## Cr4Rh3Ir2 in C2/m, 193Ir Mössbauer spectrum
r2SCAN meta-GGA results
isomer shift against Ir metal (Ir): 1.24 mm/s

## tetragonal yttrium iridium germanide Y<sub>5</sub>Ir<sub>4</sub>Ge<sub>10</sub> in P4/mbm, No. 127, 193Ir Mössbauer spectrum
r2SCAN meta-GGA results
isomer shift against Ir metal (Ir): -0.09 mm/s